TbRhZn (Pnma)
functional: DFT (PBE)
remark: 4f moments left out
total magnetic moment: 0.00 μB/formula unit

RbInW₂O₈ (P3̄m1)
functional: HSE06 hybrid DFT
total magnetic moment: 0.00 μB/formula unit

CoPtMn (Imm2)
functional: PBEsol+SOC
remark: doubtful; other calculations of this phase find no net moment
total magnetic moment: 0.94 μB/formula unit

MgHf₂₂MoO₂₄N₁₆ (Pmm2)
functional: r²SCANh
total magnetic moment: 0.00 μB/formula unit

caesium dichloroiodide (R3̄m)
functional: r2SCAN meta-GGA
total magnetic moment: 0.00 μB/formula unit

SrCdO₂ (I4₁/amd)
functional: HSE06 hybrid DFT
total magnetic moment: 0.00 μB/formula unit

K₂ZnO₂ (Ibam)
functional: r²SCAN+rVV10
total magnetic moment: 0.00 μB/formula unit

In₂PbMnCl₆ (R3̄)
functional: r2SCAN meta-GGA
remark: another spin order may be lower
total magnetic moment: 5.0 μB/formula unit

RbLiHfS₃ (Cmcm)
functional: r2SCAN meta-GGA
total magnetic moment: 0.00 μB/formula unit

MgCo₇Pd₂₄ (Pm3̄m)
functional: r2SCAN meta-GGA
total magnetic moment: 22.41 μB/formula unit

CaMgGe (Pnma)
functional: r2SCAN meta-GGA
total magnetic moment: 0.00 μB/formula unit

NaGaS₂ (I4/mcm)
functional: r²SCAN+rVV10
total magnetic moment: 0.00 μB/formula unit

CeScI₄ (P2/m)
functional: r²SCAN+rVV10
total magnetic moment: 2.97 μB/formula unit

Hf₂Mn₃Ru (R3̄m)
functional: DFT-LDA
total magnetic moment: 0.33 μB/formula unit

TlAuSe₂ (Pmmm)
functional: r2SCAN meta-GGA
total magnetic moment: 0.00 μB/formula unit

NbPb7Se2 (P3m1)
functional: r2SCAN meta-GGA
total magnetic moment: 0.00 μB/formula unit